According to G₀W₀@r²SCAN, Be3TeSe2 [Cmc21] (start: r²SCAN) has a smallest vertical quasi-particle gap at the G₀W₀ level with an r²SCAN reference of 4.25 eV and a difference between the direct and fundamental band gaps (G0W0 from r2SCAN) of 0.00 eV.